compound; symmetry; theory; unit-cell volume [Å³]; number of formula units Z
iron palladium antimonide Fe2Pd8Sb; C2/m, no. 12; DFT (r2SCAN); 331.7; 2